formula  space group  method  intensity reflection coefficient at 450 nm [%]  intensity reflection coefficient at 550 nm [%]  intensity reflection coefficient at 633 nm [%]  intensity reflection coefficient at 650 nm [%]
cubic PbMnO₃  -  r2SCAN+U  16  16  14  13
LiEu2H4  I4/mmm  DFT (r2SCAN)  23  27  30  29
Y2Ru  I4/mmm  r2SCAN+rVV10  43  48  51  52
TaFeRuGe  F-43m  DFT (r2SCAN)  48  47  49  48
Ba₂Pd₆CuSi  C2/m  DFT (r2SCAN)  54  50  52  52
Mg₄Au₅Zn  P4/mmm  DFT (r2SCAN)  86  86  83  84
Sr₃Au₂Sn₃  Cmcm  DFT (r2SCAN)  53  49  49  49
ZrNiSi₂  Immm  DFT (r2SCAN)  49  50  50  50
AgAu₂GaTe₄  I4̄2m  r2SCAN+rVV10  23  18  13  13
Nb₄W₅  I4/mmm  DFT (r2SCAN)  55  56  60  60
Sc₃ZrZn₂  P4/mmm  DFT (r2SCAN)  47  49  49  49
TaRuPd₂  P4/mmm  DFT (r2SCAN)  60  64  64  65
Mg₈RhCu₂  C2/m  DFT (r2SCAN)  71  71  67  67
Mg2Zr3TaN6  C2/m  DFT (r2SCAN)  14  40  61  63
LiScMgPt  F4̄3m  DFT (r2SCAN)  41  52  42  36
Sc2Rh5CuB2  P4/mbm  DFT (r2SCAN)  51  52  55  55